First-principles data

r²SCAN+rVV10 run on trigonal Be2(CO3)Br2 (P321, no. 150) finished: net magnetic moment = 0.00 μB per formula unit
DFT-r2SCAN run on monoclinic Al2B (C2/m, no. 12) finished: net magnetic moment = 0.00 μB per formula unit
HSE06+D3 run on B1 ZnSe finished: net magnetic moment = 0.00 μB per formula unit
DFT-HSE06 run on Mg2HfZrO6 (R3) finished: net magnetic moment = 0.00 μB per formula unit
r²SCAN+U run on rhombohedral Sr6YFe(BO3)6 (R-3, no. 148) finished: net magnetic moment = 5.00 μB per formula unit
DFT-r2SCAN run on HfNbSn (Cmce) finished: net magnetic moment = 0.00 μB per formula unit
DFT-r2SCAN run on monoclinic MnFe7 (P2/m, no. 10) (remark: another spin order may be lower) finished: net magnetic moment = 21.55 μB per formula unit
revPBE run on orthorhombic Nb2WVO8 (Cmm2, no. 35) (remark: not the ground state) finished: net magnetic moment = 2.42 μB per formula unit